Nd2MnIr4As3 (P-4m2) by r²SCAN -> unit cell volume 181.4 Å³, number of formula units Z 1
In8As3Sb5 (C222) by SevenNet-l3i5 (machine-learned potential) -> conventional cell volume 849.8 Å³, number of formula units Z 2